Computed values

With r²SCAN+rVV10, we obtain for As3La8SeTe4 (R-3m, no. 166) a formation energy of -1.95 eV per atom.

With r²SCAN+rVV10, we obtain for the P63mc CdSe(10-10)/Pm-3m CsAu(110) interface a work of separation (WoS) of 0.61 J/m2, a minimum interfacial distance of 2.62 Å and an interface dipole potential of 2.39 eV.

With r²SCAN, we obtain for Y3O3S (R-3) a shear modulus of 61.2 GPa, a Young's modulus of elasticity of 155 GPa, a Poisson's ratio ν of 0.27, a theoretical density of 4.75 g cm⁻³, a bulk modulus B of 112 GPa and an elastic anisotropy index Aᵁ of 0.11.

With r²SCAN, we obtain for a (001)-oriented C4GaV8 surface (C2/m, no. 12) (V termination above C) a work function Φ of 3.78 eV.

Calculations on CCuNa5O5 (Pmm2, no. 25) with r²SCAN shifted to the HSE06 gap yield a refractive index na at 589 nm of 1.59, a refractive index for 589 nm light polarised parallel to the b-axis of 1.69 and an index of refraction along c at a wavelength of 589 nm of 1.67.

With SOGGA, we obtain for ClLa2O4Sm (P4/mmm, no. 123) a formation energy of -3.18 eV per atom.

With r²SCAN+SOC, we obtain for an As-for-Sb substitution (site 1 of 3) in AuNi3Sb4Sr2 (C222, no. 21) (on 1 of 12 sublattice sites) a substitution energy E_sub of -0.22 eV.

Calculations on CeO6Rb3Y2 (C2/m, no. 12) with r²SCAN+U yield a site-resolved magnetic moment (Ce) of 0.93 μ_B.

With r²SCAN, we obtain for Bi4Ni2Pd (C2/m, no. 12) a bare Drude plasma energy of 4.64 eV, a lowest principal unscreened plasma frequency of 3.32 eV, an energy of the lowest-lying plasmon of 15.46 eV, a plasmonic quality factor −ε1/ε2 at 633 nm of 0.45, a total solar absorptance of an opaque surface of 33 % and a light transmittance τv of a 10 nm layer of 23 %.

With r²SCAN+rVV10, we obtain for ClHMgS (P63mc, no. 186) a formation energy of -1.29 eV per atom.

Calculations on Cu2CdGeTe3S (Cm) with HSE06 + spin-orbit coupling yield an undoped conductivity σ divided by scattering time τ at 600 K of 0.0045 ×10¹⁸ per Ω m s and an undoped conductivity σ divided by scattering time τ at 900 K of 0.077 ×10¹⁸ per Ω m s.

With r²SCAN, we obtain for Ca3Cu6Al2 (Im-3m) a real permittivity ε′ at 633 nm of -11 and an imaginary part of the dielectric function at 633 nm of 11.